r²SCAN gives hexagonal manganese rhodium germanide MnRhGe (#189) an average interband ε₂ between 800 and 2500 nm of 26.
r²SCAN predicts that a neutral Sb vacancy (V_Sb) in monoclinic Mo2SbS2 (#11) (Sb-rich conditions) has a formation energy without structural relaxation of 2.15 eV and a total magnetic moment change ΔM of 0.0 μ_B.
r²SCAN gives LaAg3 (P63/mmc) an optical reflectivity R at 450 nm of 52 %, an optical reflectivity R at 550 nm of 58 %, an optical reflectivity R at 633 nm of 70 % and an optical reflectivity R at 650 nm of 71 %.
r²SCAN predicts that tetragonal terbium iron silicide Tb2Fe3Si5 (#128) has an elastic modulus c11 of 308 GPa, an elastic modulus c12 of 58.2 GPa, an elastic modulus c13 of 79.8 GPa, an elastic modulus c33 of 221 GPa, an elastic modulus c44 of 114 GPa and an elastic modulus c66 of 108 GPa.
r²SCAN predicts that triclinic Cu2MgSi4O12 (#2) has an elastic modulus c11 of 279 GPa, an elastic modulus c12 of 60.1 GPa, an elastic modulus c13 of 62.0 GPa, an elastic modulus c22 of 136 GPa, an elastic modulus c23 of 54.7 GPa and an elastic modulus c33 of 208 GPa.
DD-RSH-CAM predicts that a Mg substitutional on Al (Mg_Al) in orthorhombic yttrium aluminum oxide Y3AlO6 (#36) (remark: further charges may be stable) has a trap level Et − Ev (-/0) of 1.92 eV and a trap depth Ec − Et (-/0) of 5.60 eV.
HSE predicts that interstitial Cl in amorphous Sc2O3 (mean over sites) (remark: this method missed its lab check; a learned potential made the glass; only 1 of 6 sites gave a value) has a vertical charge transition level above the VBM, charge 0 to +1 of -0.26 eV and a vertical trap depth below the conduction band edge for q = 0 → +1 of 5.92 eV.
r²SCAN gives hexagonal La2Ir7 intermetallic (#194) a density of states at the Fermi level of 0.85 per eV per atom.
r²SCAN predicts that tetragonal Mg3Pd4Zn4 intermetallic (#139) has an unscreened plasma frequency of 6.52 eV, a Fermi velocity vF (rms) of 8.88 ×10⁵ m/s, a λ × ρ0 of 10.6 ×10⁻¹⁶ Ω m², a plasma frequency along the direction where it is lowest of 5.94 eV, a largest principal value of ωp of 6.79 eV and a ρ0λ along the best axis of 9.34 ×10⁻¹⁶ Ω m².
r²SCAN gives Ni2Ag2Sn3 (Amm2) a near-Fermi-level density of states (DOS, window half-width ≈ 0.2 eV) of 0.486 states/eV per atom.
SevenNet-0 (machine-learned potential) gives a (110)-oriented surface of tetragonal V4CrMn3 intermetallic (#123) (film 10.1 angstroms in thickness) an E_surf of 2.88 J/m².
PET-OMat-S (machine-learned potential) predicts that wurtzite cadmium(II) selenide ((10-10) plane strained biaxially by -2%) has a total energy per atom referenced to zero strain of 5.040 meV/atom and a half-trace of the in-plane stress tensor (compression negative) of -1.347 GPa.
r²SCAN gives rhombohedral MgPt(BO3)2 (#148) a mean phonon frequency ⟨ω⟩ for Mg atoms of 310 cm⁻¹, a mean phonon frequency ⟨ω⟩ for Pt atoms of 207 cm⁻¹, a mean phonon frequency ⟨ω⟩ for B atoms of 901 cm⁻¹ and a mean phonon frequency ⟨ω⟩ for O atoms of 560 cm⁻¹.
r²SCAN predicts that rhombohedral rubidium samarium oxide RbSmO2 (#166) has a F_vib(50 K) of 42 meV/atom, a F_vib(100 K) of 38 meV/atom, a F_vib(200 K) of 22 meV/atom, a F_vib(298 K) of -4 meV/atom, a F_vib(600 K) of -123 meV/atom and a F_vib(1000 K) of -340 meV/atom.
r²SCAN predicts that the 193Ir Mössbauer spectrum of BaMg2IrZn (P4/mmm) has an Ir IS vs. Ir metal of 0.54 mm/s.
GGA-PBEsol gives Fe3B4 (Immm) an a-axis lattice constant of 2.822 Å, a b of 2.956 Å, a lattice parameter c of 12.59 Å, a density of 6.666 g/cc, a mean nearest-neighbour (NN) spacing of 1.896 Å and a min. internuclear distance of 1.707 Å.
r²SCAN predicts that interstitial Cl in Ga2Ti5N3 (R-3m) has a binding energy for single-Cl insertion of -2.71 eV, a V(host + one Cl atom) − V(host) of 18.5 Å^3 and a Δμ_tot of the cell upon incorporation of a single Cl atom of 0.00 μ_B.
r²SCAN gives Zr impurity at the Ni site of the NiSi(101)/Si(111) heterointerface (1.95×10¹⁴ cm⁻²) (remark: another sort of site lies lower; a lone dopant may differ; an idealized interface; this method failed its lab check) a barrier height for electrons (ΦB,n) of 0.48 eV and a φB,p of 0.30 eV.
r²SCAN gives Heusler Co2NbSn an incompressibility of 187 GPa.
r²SCAN+SOC gives holes in Y2MgPtO6 (P21/c) a Seebeck coefficient α for a doping density of 1e+18/cm³ at 600 K of 718 uV/K, a Seebeck coefficient α for a doping density of 1e+19/cm³ at 600 K of 520 uV/K, a Seebeck coefficient α for a doping density of 1e+20/cm³ at 600 K of 325 uV/K and a Seebeck coefficient α for a doping density of 1e+21/cm³ at 600 K of 148 uV/K.
AM05 predicts that orthorhombic Al3B2P5 (#44) has a calculated Eg of 0.35 eV.
r²SCAN gives trigonal lanthanum magnesium platinum germanide LaMgPt2Ge2 (#164) a La-5d N(EF) per eV per La atom of 0.69, a La-4f N(EF) per eV per La atom of 0.098, a Pt-5d N(EF) per eV per Pt atom of 0.28, a Ge-4s N(EF) per eV per Ge atom of 0.029 and a Ge-4p N(EF) per eV per Ge atom of 0.52.
r²SCAN+SOC predicts that conduction-band electrons in triclinic KNaS2O7 (#2) has a peak τ-scaled power factor σS²/τ at 300 K of 3.2 ×10¹⁰ W/(m K² s), a peak τ-scaled power factor σS²/τ at 600 K of 8.8 ×10¹⁰ W/(m K² s) and a peak τ-scaled power factor σS²/τ at 900 K of 16 ×10¹⁰ W/(m K² s).
r²SCAN+SOC predicts that orthorhombic scandium tin sulfide Sc2SnS4 (#63) has an energy separation of the spin-split valence bands of 0.00 meV, a k-linear spin-splitting coefficient of the valence band of 0.00 eV Å, a conduction-band spin splitting of 0.00 meV and a CB spin-splitting coefficient α of 0.00 eV Å.
r²SCAN+rVV10 with HSE06 band edges predicts that ZrOS (110) (P213) grown on ZrMo2O8 (001) (C2/c) has a valence band lineup (ZrOS measured from ZrMo2O8) of 2.55 eV and a conduction band lineup (ZrOS measured from ZrMo2O8) of 1.70 eV.
r²SCAN+rVV10 with HSE06 band edges gives Pnna BiNbO4(010) on Fd-3m Si(110) a valence band lineup (BiNbO4 measured from Si) of -2.93 eV.
r²SCAN+rVV10 gives triclinic C16H18NPS2 (#2) a mean Bader charge on carbon atoms of -0.10 e, a mean Bader charge on hydrogen atoms of 0.07 e, a mean Bader charge on phosphorus atoms of 2.55 e, a mean Bader charge on nitrogen atoms of -1.28 e and a mean Bader charge on sulfur atoms of -0.47 e.
r²SCAN gives orthorhombic lead germanide Pb2Ge3 (#74) (lattice parameters set to Sn2Ge3 values) a near-Fermi-level density of states (DOS, window half-width ≈ 0.2 eV) of 0.155 states/eV per atom.
HSE gives the Ga 2p3/2 core level of CuGa3P2Se2 (P-4m2) a BE relative to the VBM of 1114.16 eV.
optB86b-vdW gives tau4-FeAl3Si2 (#60) (remark: doubtful: it includes the strain energy of another functional's geometry) a formation energy from the elements of -0.27 eV atom⁻¹.
r²SCAN+rVV10 predicts that monoclinic zinc phosphorus triselenide (#12) has an E_above_hull of 0.0 meV/atom, a cohesive energy of 3.05 eV atom⁻¹ and a density of 4.82 g/cc.
r²SCAN predicts that GeRuO4 (C2/m) has a density of 6.59 g/cc, a decomposition energy ΔEd (compound minus competing phases) of 90 meV/atom and a cohesive energy of 5.01 eV atom⁻¹.